DFT results

In3GaSe5S in P1 was studied in LDA, where its unit cell volume equals 233.5 Å³ and its number of formula units Z equals 1.
AgSb2S3Cl in P21/m was studied in r2SCAN+rVV10, where its unit cell volume (Z = 2) equals 331.2 Å³.
Within HSE06+D3, SiSe2O6 in P4_2/m is found to have a unit cell volume of 311.4 Å³ and a number of atoms in the cell of 18.
Within PET-OMat-S (machine-learned potential), AgCuRu in I4mm is found to have a unit cell volume (Z = 2) of 86.79 Å³.
elemental silicon in Ia-3 was studied in HISS, where its unit cell volume (16 atoms) equals 289.0 Å³.
HfSc2B6 in R-3m was studied in r2SCAN, where its unit cell volume (hexagonal axes, 27 atoms) equals 269.2 Å³.
ZnCd3Te4 in Amm2 was studied in PBE0-1/3, where its unit cell volume equals 533.8 Å³, its number of formula units Z equals 2 and its volume per atom equals 33.36 Å³.
Ti2HfBa3O9 in P4mm was studied in SevenNet-l3i5+D3(BJ) (machine-learned potential) (remark: doubtful), where its unit cell volume (15 atoms) equals 202.5 Å³.
Within r2SCAN, Na8PdGa in P4/nmm is found to have a unit cell volume of 648.4 Å³ and a number of atoms in the cell of 20.
Within r2SCAN, GaPd4Ge3 in Pm is found to have a unit cell volume of 127.8 Å³ and a number of formula units Z of 1.
Within r2SCAN, MoIn2O3 in P3 is found to have a unit cell volume of 899.1 Å³ and a number of formula units Z of 9.
Within PBEsol, MgAl2O4 in Cmcm is found to have a unit cell volume of 239.9 Å³ and a number of atoms in the cell of 28.
HgPtBa2 in Fm-3m was studied in r2SCAN, where its unit cell volume equals 502.1 Å³, its number of formula units Z equals 4 and its volume per atom equals 31.38 Å³.
WNb in Cmme was studied in PET-OMAD-S (machine-learned potential), where its unit cell volume equals 132.5 Å³ and its number of atoms in the cell equals 8.
Within PBEsol, GaIn3Sb4 in Pm is found to have a unit cell volume (8 atoms) of 264.2 Å³.
Within r2SCAN, Sc3MgN in Cmmm is found to have a unit cell volume of 374.1 Å³ and a number of atoms in the cell of 20.